Simulation summary

Formula, Symmetry, Functional, Remark, Result
TcCsH2Br8, #2, r²SCAN+rVV10, -, unit cell volume 336.5 Å³; number of formula units Z 1
GaCu2AuTe4, #25, r²SCAN, -, unit cell volume (Z = 1) 218.4 Å³
δ-PbCsI3, -, r²SCAN+rVV10, -, unit cell volume 888.0 Å³; number of formula units Z 4
Rb2CaCdBr6, Fm-3m, r²SCAN+rVV10, -, unit cell volume (Z = 4) 1363 Å³; volume per atom 34.08 Å³
double perovskite TaGdBa2O6, #87, PBE+U, -, unit cell volume 313.8 Å³; number of formula units Z 2
ordered Zr1.5Ti0.5V3Ir, #160, PET-MAD-S 1.6 (machine-learned potential), -, "unit cell volume (hexagonal axes, 36 atoms) 586.9 Å³; volume per atom 16.30 Å³"
ilmenite-type ZnSiO3, #148, r²SCAN-L, -, "unit cell volume (hexagonal axes, 30 atoms) 272.6 Å³"
WVGe4, #12, optB88-vdW, -, unit cell volume 186.1 Å³; number of atoms in the cell 12
V2La2N3, #12, r²SCAN, -, unit cell volume 205.8 Å³; number of atoms in the cell 14
Al5ScZr12N6, #189, GGA-PBEsol, -, unit cell volume (Z = 1) 392.2 Å³
IrRhZnAl, P42/mmc, r²SCAN, -, unit cell volume (Z = 2) 106.7 Å³; volume per atom 13.34 Å³
Mo2VNbSe8, #25, r²SCAN+D3(BJ), -, unit cell volume 249.2 Å³; number of formula units Z 1; volume per atom 20.76 Å³
Cd3MgTe4, #215, r²SCAN+rVV10, -, unit cell volume 274.2 Å³; number of formula units Z 1; volume per atom 34.27 Å³
Mg26CaSe27, #225, r²SCANh, -, unit cell volume 4452 Å³; number of atoms in the cell 216; volume per atom 20.61 Å³
ordered Hf0.5Ti0.5Mo2, #216, GGA-PBE, -, unit cell volume 421.4 Å³; number of atoms in the cell 24
SiGa, #216, r²SCAN, doubtful, unit cell volume (8 atoms) 175.4 Å³